{"compound": "glassy Si0.62Al0.26Y0.12O1.68N0.09", "method": "HSE06", "remark": "a learned potential made the glass", "calculated band gap including tail states [eV]": 5.324}
{"compound": "TiMn2Ga", "space_group": "Fm-3m", "method": "LDA", "atomic volume [Å^3/atom]": 12.2}
{"compound": "Pm-3m LaMg(100) on Fm-3m HfN(100)", "method": "r2SCAN+rVV10", "work of separation [J m⁻²]": 1.69, "shortest nearest-neighbour distance across the interface [Å]": 2.24, "Φ(LaMg) − Φ(HfN) [eV]": 1.40}
{"compound": "Sc2NiGa8", "space_group": "P4/mmm", "method": "r2SCAN, Reuss's bound at 300 K", "r2SCAN-calculated K_Reuss at 300 K [GPa]": 85.8}
{"compound": "cubic RbBr(100)/cubic MgTe2(100)", "method": "r2SCAN+rVV10 with HSE06 band edges", "band offset VBM(RbBr) − VBM(MgTe2) [eV]": -1.71, "band offset CBM(RbBr) − CBM(MgTe2) [eV]": 1.91}
{"compound": "KMnCrSe3", "space_group": "P21/m", "method": "r2SCAN", "E(VB) − E(VB−1) in the spin channel of the valence-band maximum [eV]": 0.17}
{"compound": "In0.0625Ga0.9375As0.5625Sb0.4375–AlAs heterointerface, (001) orientation, at the in-plane lattice constant of In0.4375Ga0.5625As", "method": "HSE06 + spin-orbit coupling", "band offset CBM(AlAs) − CBM(In0.0625Ga0.9375As0.5625Sb0.4375) [eV]": 0.146, "band offset VBM(In0.0625Ga0.9375As0.5625Sb0.4375) − VBM(AlAs) [eV]": 0.880, "calculated band gap Eg of In0.0625Ga0.9375As0.5625Sb0.4375 [eV]": 0.683, "calculated band gap Eg of AlAs [eV]": 1.71}
{"compound": "HfPdAl2", "space_group": "Cmcm", "method": "r2SCAN", "zz component of the Hf electric-field-gradient tensor in its principal axis system [×10²¹ V/m²]": -10.0, "EFG asymmetry (Hf)": 0.42, "modulus of the hafnium nuclear quadrupole coupling e²Qq/h [MHz]": 816, "highest-frequency Hf NQR line [MHz]": 172, "zz component of the Pd electric-field-gradient tensor in its principal axis system [×10²¹ V/m²]": 6.54, "EFG asymmetry (Pd)": 0.22}
{"compound": "iron(III) hydrogen pyrophosphate", "space_group": "P21/c", "method": "r2SCAN+U shifted to the HSE06 gap", "refractive index at 589 nm at 12° to the c axis": 1.72, "refractive index along the b axis at 589 nm": 1.73, "589 nm refractive index along an indicatrix axis inclined at 47° to a": 1.77}
{"compound": "Ag3VTe4", "space_group": "P-43m", "system": "+2% isotropic strain within the (110) plane", "method": "HISS", "remark": "doubtful: the k-points may have missed a band edge, or a crossing of bands", "calculated band gap [eV]": 1.50}
{"compound": "Os4Sb4TeS3", "space_group": "P1", "method": "PET-MAD-S 1.6 (machine-learned potential)", "B0 [GPa]": 139}
{"compound": "CrPd8", "space_group": "I4/mmm", "system": "AFM stacking of FM (001) layers", "method": "r2SCAN", "remark": "doubtful: it includes the strain energy of another functional's geometry", "ΔE vs. ferromagnetic start [meV per Cr atom]": -11.99}
{"compound": "rubidium hexatitanate", "space_group": "C2/m", "method": "HSE06", "calculated band gap [eV]": 4.36}
{"compound": "TiIrPtCo", "space_group": "Pmmm", "method": "PBEsol", "B0 [GPa]": 279}
{"compound": "CaLa3In2", "space_group": "P4/mmm", "method": "PBEsol", "atomic volume [Å^3/atom]": 30.2}
{"compound": "MgNiGe2O6", "space_group": "C2/c", "system": "for T = 300 K", "method": "r2SCAN+U", "phonon frequency below which 50% of the heat is carried [cm⁻¹]": 61, "phonon frequency below which 90% of the heat is carried [cm⁻¹]": 181}